| Formula | Space group | Functional | Mean Bader charge on titanium atoms [e] | Mean Bader charge on ruthenium atoms [e] | Mean Bader charge on aluminum atoms [e] |
|---|---|---|---|---|---|
| Ti6Ru7Al16 | Fm-3m | r2SCAN | 1.21 | -4.56 | 1.54 |